DFT results

According to r2SCAN+U+rVV10, Rb3FeBr5 (Ibam) has a volume of the conventional unit cell of 1226 Å³ and a number of atoms in the cell of 36.
According to vdW-DF-cx, the Nb-Mo-Al compound NbMoAl₁₀ (P312, No. 149) has a cell volume of 188.6 Å³, a number of atoms in the cell of 12 and a volume per atom of 15.71 Å³.
According to r2SCAN+rVV10, RbMgCl3 (Pm-3m) has a unit cell volume of 122.6 Å³ and a number of atoms in the cell of 5.
At the MACE-MPA-0+D3(BJ) (machine-learned potential) level, cubic Rb₂SiF₆ shows a cell volume V of 607.7 Å³, a number of formula units Z of 4 and a volume per atom of 16.88 Å³.
According to r²SCAN, the Nb-Ru-Al compound NbRu₃Al₂ (P-3m1, No. 164) has a volume of the conventional unit cell of 84.84 Å³ and a number of atoms in the cell of 6.
At the r²SCAN level, orthorhombic Mo₂C shows a volume of the conventional unit cell of 148.9 Å³ and a number of atoms in the cell of 12.
At the r²SCAN level, Ti₅NbO₁₀ (titanium niobium oxide) (Amm2, No. 38) shows a unit-cell volume of 375.3 Å³ and a number of atoms in the cell of 32.
According to PET-MAD-S 1.6+D3(BJ) (machine-learned potential), KZn₂AlS₄ (potassium zinc aluminum sulfide) (I-42m, No. 121) has a cell volume of 345.6 Å³ and a number of formula units Z of 2.
At the r2SCAN+rVV10 level, KH₄ClF₄ (P4/nbm, No. 125) shows a volume of the unit cell of 289.8 Å³ and a number of formula units Z of 2.
According to GGA-PBE, GaAl2Sb3 (Imm2) has a conventional cell volume (Z = 2) of 362.1 Å³.
At the GGA-PBE level, B2 RuAl (Pm-3m, No. 221) shows a conventional cell volume (2 atoms) of 27.08 Å³.
At the PET-OMAD-S (machine-learned potential) level, In₄PSb₃ (Pmm2, No. 25) shows a volume of the unit cell of 256.1 Å³ and a number of formula units Z of 1.
At the EAM (force field) level, FeCo2Pd (P4mm) shows a conventional cell volume (Z = 1) of 49.13 Å³.
According to r²SCAN, the Ba-Cd-Ga compound Ba₂CdGa₇ (P-4m2, No. 115) has a cell volume (10 atoms) of 230.1 Å³.
According to PET-MAD-S 1.6 (machine-learned potential), Ge₂Si (I4₁/amd, No. 141) has a unit-cell volume (Z = 4) of 262.1 Å³.
According to HSE, LiNi₂FeO₄ (lithium nickel iron oxide) (P2/c, No. 13) has a cell volume of 143.8 Å³ and a number of formula units Z of 2.
At the r²SCAN level, RuRh5IrB3 (Cmc21) shows a volume of the unit cell (40 atoms) of 464.0 Å³.
At the r2SCAN+rVV10 level, Li₂TeO₃ (C2/c, No. 15) shows a unit cell volume (48 atoms) of 630.7 Å³ and a volume per atom of 13.14 Å³.
According to GGA-PBEsol, the Sc-Ir-Ni compound Sc₂IrNi (Cmmm, No. 65) has a unit cell volume of 126.0 Å³ and a number of atoms in the cell of 8.
According to r²SCAN, CsCrCoP₂ (cesium chromium cobalt phosphide) (I-4m2, No. 119) has a unit-cell volume (Z = 2) of 217.2 Å³.
At the r²SCAN level, U₃Co₂Ge₇ (uranium cobalt germanide) (Cmmm, No. 65) shows a volume of the unit cell of 435.8 Å³ and a number of formula units Z of 2.
According to HSE06+D3, PbThO₄ (lead thorium oxide) (P2₁/c, No. 14) has a conventional cell volume (Z = 8) of 666.7 Å³.
At the GGA-PBEsol level, the W-Cu-Ir-Rh compound WCuIrRh (F222, No. 22) shows a cell volume V (16 atoms) of 218.1 Å³ and a volume per atom of 13.63 Å³.
According to GGA-PBEsol, Sn₃SiGe₅C₉ (P31m, No. 157) has a unit-cell volume of 235.6 Å³, a number of formula units Z of 1 and a volume per atom of 13.09 Å³.